double perovskite Ca₂AlNbO₆, 300 K / DFT-r2SCAN / cutoff frequency for 50% of the phonon heat transport in 100 nm grains: 107 cm⁻¹ / cutoff frequency for 90% of the phonon heat transport in 100 nm grains: 373 cm⁻¹